First-principles data

[r2SCAN meta-GGA] Mo₄VGe₃ [I4/mcm], (100) facet (remark: on (100), next to Mo): barrier to splitting adsorbed NH3 in r2SCAN = 0.55 eV, transition-state energy for splitting NH3 in r2SCAN = -0.476 eV, energy of NH3's fragments side by side in r2SCAN = -2.10 eV
[r2SCAN meta-GGA] ZnCo₃Dy₃ [Cmcm], (021) facet (remark: on (021), N next to Co and Dy, H to Co): barrier to splitting adsorbed NH3 in r2SCAN = 0.61 eV, transition-state energy for splitting NH3 in r2SCAN = -0.378 eV